When Ir1 Rh1 Si1 Zn1 (F$\bar{4}$3m) is calculated with PBEsol, the formation energy is -0.56 eV per atom. We ran r2SCAN on h-TiAl$_{2}$ (temp. 300 K) and found that its median free path (heat carriers) is 28 nm, its median speed (heat carriers) is 3.6 km/s and its median lifetime (heat carriers) is 9.3 ps. When Ti$_{2}$CdC MAX phase is calculated with r2SCAN, the mean Bader basin volume (Ti) is 10.6 Å³, the mean Bader basin volume (Cd) is 25.1 Å³ and the mean Bader basin volume (C) is 13.5 Å³. When Al1 Ir2 O12 Sr6 (C2/m) is calculated with r2SCAN, the nearest neighbours (Al–O) is 1.90 Å, the nearest neighbours (Ir–O) is 1.94 Å and the nearest neighbours (Sr–O) is 2.43 Å. When Ca3 N2 Sn2 (P2$_{1}$/m) is calculated with r2SCAN, the unscreened plasma energy of free electrons is 3.10 eV, the least unscreened plasma energy over polarisations is 0.43 eV, the lowest plasmon is 1.69 eV, the width of clear window above plasmon is 0.00 eV, the sunlight absorbed by an opaque piece is 60 % and the daylight through a 10 nm film is 47 %. We ran r2SCAN on As2 In1 Na3 (P2$_{1}$/c) and found that its band centre from the valence band top (filled shells, As 4p) is -1.59 eV. We ran TPSS on Al1 Hf1 Sc1 (P6$_{3}$/mmc) and found that its density of states within about 0.2 eV of the Fermi level is 1.513 states/eV per atom. We ran r2SCAN on Ge2 Sr5 (C2/c) and found that its electrons outside the atoms per formula unit is 0.77. When NiRhCuSb (F-43m) is calculated with r2SCAN, the electrons per atom (filled shells, Ni 3d) is 9.0, the band centre from the Fermi level (filled shells, Ni 3d) is -1.86 eV, the electrons per atom (filled shells, Rh 4d) is 8.6, the band centre from the Fermi level (filled shells, Rh 4d) is -2.95 eV, the electrons per atom (filled shells, Cu 3d) is 9.8 and the band centre from the Fermi level (filled shells, Cu 3d) is -2.97 eV. We ran r2SCAN on Y3Pt4Ge4 (Immm) and found that its bulk modulus is 142 GPa. We ran r²SCAN+rVV10 on C16H15NO3S2 (P-1) and found that its calculated least direct gap is 2.65 eV. When FeCo4Ni (P6/mmm) is calculated with PBEsol+DMFT, the largest lasting moment of a d shell in the paramagnet is 2.219 μB and the largest instantaneous moment of a d shell is 2.574 μB. We ran r2SCAN on Mo1 Nb1 Ti1 (P3m1) and found that its superconducting temperature at other mu star (0.10) is 8.8 K and its superconducting temperature at other mu star (0.16) is 5.0 K. When GeTe2 (I-42d) is calculated with r2SCAN, the refractive indices for light polarised (across c) is 3.255 and the refractive indices for light polarised (along c) is 3.390. When In substituting for Cu in stannite Cu2CdGeSe4 (I-42m) (1 in 8) is calculated with PBEsol, the substitution energy is 0.75 eV. Experiment gives CdSiP2 (I-42d) a Debye temperature of 282 K (chalcopyrite). We ran r2SCAN on chalcopyrite cadmium silicon phosphide and found that its bulk over shear modulus is 1.95, its longitudinal sound speed is 5.94 km/s, its transverse sound speed is 3.28 km/s, its mean sound speed is 3.65 km/s, its Debye temperature is 393 K and its minimum lattice thermal conductivity is 0.91 W/(m K). We ran r²SCAN with HSE06 band edges on N on O's site in TbTaO4 (C2/c) (site 8f at 0.24 0.47 0.21, in the growth that favours it most) and found that its formation energy with Fermi level in mid gap is 1.39 eV. When Li1 Mg1 Pb1 Pt1 (F$\bar{4}$3m) is calculated with PBEsol, the volume is 17.7 Å³ per atom. When Cu1 F6 Se1 (P$\bar{1}$) is calculated with r²SCAN+U, the nearest neighbours (Cu–F) is 1.90 Å and the nearest neighbours (Se–F) is 1.92 Å. When Ga3 Ge1 Nb12 (Pmmm) is calculated with r2SCAN, the field gradient Vzz (Ge) is -0.38 ×10²¹ V/m², the field gradient's asymmetry (Ge) is 0.45, the quadrupole coupling size (Ge) is 1.80 MHz and the highest NQR line (Ge) is 0.294 MHz. We ran r²SCAN with HSE06 band edges on Li incorporated on the Mg sublattice (Li$_{\mathrm{Mg}}$) in calcium ferrite-type magnesium aluminate (Pnma) (remark: further charges may be stable) and found that its zero phonon line (electron capture at charge 0) is 5.77 eV, its relaxation energy (electron capture at charge 0) is 1.80 eV, its mean phonon energy (electron capture at charge 0) is 75 meV, its lower bound on the Huang Rhys factor (electron capture at charge 0) is 23.9, its classical barrier to nonradiative capture (electron capture at charge 0) is 2.19 eV and its emission peak if radiative (electron capture at charge 0) is 3.97 eV. We ran r2SCAN on Ni$_{3}$B (trinickel boride) (Cmcm) and found that its unscreened plasma energy of free electrons is 4.54 eV, its least unscreened plasma energy over polarisations is 4.32 eV, its plasmonic quality −ε1/ε2 at 633 nm is 0.60, its sunlight absorbed by an opaque piece is 35 %, its daylight through a 10 nm film is 33 % and its mean interband ε2 from 800 to 2500 nm is 49. When Pd(001) on C-terminated W$_{2}$C(110) (ζ-Fe2N type) is calculated with r²SCAN+rVV10, the work of separation is 3.50 J/m², the work of adhesion (at most twice the metal's surface energy) is 3.50 J/m², the contact angle is 48 degrees and the spacing is 1.73 Å. We ran r2SCAN on CrPd14Ge (P4/mmm) and found that its electrons per atom (filled shells, Ge 4p) is 2.6 and its band centre from the Fermi level (filled shells, Ge 4p) is -4.42 eV.